{"formula": "thenardite (Na2SO4)", "sg": "Fddd", "xc": "PBEsol", "unit cell volume [Å³]": 707.7, "number of atoms in the cell": 56}
{"formula": "Pb2Cd2S3Te", "sg": "Cm, No. 8", "xc": "HSE06", "unit cell volume [Å³]": 420.7, "number of formula units Z": 2, "volume per atom [Å³]": 26.29}
{"formula": "In4Al2N3AsP2", "sg": "R3, No. 146", "xc": "PET-OMat-S (machine-learned potential)", "unit cell volume (hexagonal axes, 36 atoms) [Å³]": 685.4}
{"formula": "PbLaFeTiO6", "sg": "F-43m", "xc": "PBEsol", "remark": "doubtful", "unit cell volume [Å³]": 451.3, "number of formula units Z": 4}
{"formula": "Mg4ZrAg5", "sg": "P4/mmm", "xc": "WC", "unit cell volume [Å³]": 179.7, "number of atoms in the cell": 10}
{"formula": "lanthanum yttrium nitride (LaYN2)", "sg": "R-3m, No. 166", "xc": "PBE", "unit cell volume (hexagonal axes) [Å³]": 200.2, "number of atoms in the cell": 12}
{"formula": "BiPO5", "sg": "Cc, No. 9", "xc": "MACE-MPA-0 (machine-learned potential)", "unit cell volume (Z = 4) [Å³]": 408.6}
{"formula": "half-Heusler MgCuSb", "sg": "F-43m, No. 216", "xc": "r2SCAN", "unit cell volume (Z = 4) [Å³]": 236.3}
{"formula": "rock salt indium(III) nitride", "xc": "PBE+D3", "unit cell volume (8 atoms) [Å³]": 102.3}
{"formula": "BaGeP2", "sg": "I-42d, No. 122", "xc": "LDA", "unit cell volume [Å³]": 396.8, "number of formula units Z": 4, "volume per atom [Å³]": 24.80}
{"formula": "tungsten ruthenium carbide (WRu3C4)", "sg": "R3m, No. 160", "xc": "SevenNet-l3i5 (machine-learned potential)", "unit cell volume (hexagonal axes) [Å³]": 288.7, "number of atoms in the cell": 24}
{"formula": "ordered K2.5Li0.5Sb0.5As0.5", "sg": "R3m, No. 160", "xc": "WC", "unit cell volume (hexagonal axes, 24 atoms) [Å³]": 834.4}